Task: estimate the first-order quasi-harmonic phonons in HSE06 (with r2SCAN's k-mesh correction) result for inverse spinel Mg2SnO4 in Imma.
Answer: vibrationally corrected HSE06 volume V at T = 300 K 11.64 Å3/atom and fraction of the positive contribution to thermal expansion canceled by modes with negative Grüneisen parameters at 300 K (HSE06) 2 %